DFT results

Q: What does DFT-r2SCAN give for LiPt2CdGa2 (P-3m1)?
A: The electric field gradient (EFG) Vzz at lithium nuclei is 0.01 ×10²¹ V/m², the electric field gradient (EFG) Vzz at cadmium nuclei is 1.99 ×10²¹ V/m², the asymmetry parameter of the electric field gradient at Cd is 0.00, the electric field gradient (EFG) Vzz at gallium nuclei is 4.90 ×10²¹ V/m², the asymmetry parameter of the electric field gradient at Ga is 0.00 and the Ga NQCC (absolute value) is 20.3 MHz.

Q: What does PET-OMAD-S+D3(BJ) (machine-learned potential) give for CdAs₂ (Pna2₁)?
A: The atomic volume is 26.0 Å3/atom.

Task: estimate the DFT-r2SCAN result for Ba2MgMoO6 (Fm-3m) (at 600 K).
Answer: frequency at 50% cumulative lattice thermal conductivity 64 cm^-1 and frequency at 90% cumulative lattice thermal conductivity 277 cm^-1

Task: estimate the DFT-r2SCAN result for the Ti₁₀Sn₃Sb₃ (11-22) surface (P-62m).
Answer: surface energy 1.30 J/m^2

Task: estimate the r2SCAN+U result for FeTi₂O₂(PO₄)₂ (P2₁/c) (remark: the magnetic order is undecided).
Answer: max. atomic moment 3.49 μ_B, μ_0M_s 0.27 T and lowest energy among non-FM spin configurations, referenced to FM 0.0 meV per magnetic atom

Task: estimate the DFT-r2SCAN result for a dilute Ag solute in Co15AgB16 (Cm).
Answer: dopant solution energy 3.03 eV, enthalpy of solution of the dopant at saturation 3.03 eV and solute misfit volume ΔV 7.3 Å3

Q: What does DFT-r2SCAN give for Sr₂Au₄In₃Ga (P-4m2)?
A: The electronic density of states N(EF) with SO coupling is 0.43 per eV per atom.

Q: What does r2SCAN+rVV10 give for Ba12RhPd5 (C2/m)?
A: The E_form is -0.38 eV/atom.